Calculations on Ba<sub>2</sub>YIn<sub>2</sub>Bi<sub>4</sub> [#12] with r²SCAN+rVV10 yield a plasma frequency of 2.77 eV, a rms Fermi velocity of 5.78 ×10⁵ m/s, a resistivity times mean free path of 40.0 ×10⁻¹⁶ Ω m², a lowest plasma frequency of 1.76 eV, a highest plasma frequency of 3.32 eV and a resistivity times mean free path along best axis of 28.3 ×10⁻¹⁶ Ω m².

Calculations on CdBiSb [#1] with r²SCAN+rVV10 yield a width of hyperbolic range of 0.00 eV and a mean interband ε2 from 800 to 2500 nm of 58.

With r²SCAN+U, we obtain for MgCrF<sub>4</sub> [#15] (remark: without LO-TO splitting) a highest zone-center phonon of 521 cm-1.

Calculations on Pnma Rb2ZnCl4(011) on P63mc MgTe(10-10), fit 2 with r²SCAN+rVV10 with HSE06 band edges yield a valence offset (film less substrate) of -2.91 eV and a conduction offset (film less substrate) of -0.0619 eV.

Calculations on Ir<sub>3</sub>Te<sub>2</sub>Se<sub>4</sub> [#12] with DFT-r2SCAN yield a states at the Fermi level of 0.30 per eV per atom.

Calculations on substitutional sulfur on the oxygen site in cubic lanthanum oxide with DD-RSH-CAM (remark: further charges may be stable) yield a zero phonon line (hole capture at charge -1) of 5.46 eV, a relaxation energy (hole capture at charge -1) of 0.90 eV, a mean phonon energy (hole capture at charge -1) of 47 meV, a lower bound on the Huang Rhys factor (hole capture at charge -1) of 19.2, a classical barrier to nonradiative capture (hole capture at charge -1) of 5.74 eV and an emission peak if radiative (hole capture at charge -1) of 4.55 eV.

With r²SCAN+rVV10 shifted to the HSE06 gap, we obtain for TlGdS<sub>2</sub> [#166] a calculated onset above band gap of 0.88 eV, an onset of direct absorption at 10 per μm of 3.53 eV, a direct absorption at 589 nm of 0.00 per μm and an efficiency of an ideal solar cell 0.5 μm thick by direct absorption of 3.1 %.

With PBEsol+DMFT, we obtain for VWMoMn [#216] a largest lasting moment of a d shell in the paramagnet of 0.195 μB and a largest instantaneous moment of a d shell of 1.983 μB.